DFT results

When AlBNP (space group P3m1) (at 2 GPa) is calculated with GW (G0W0@PBE), the calculated VBM–CBM gap is 2.1 eV.
When LiScHfO4 (space group I-4m2) is calculated with HSE06, the calculated VBM–CBM gap is 5.5 eV.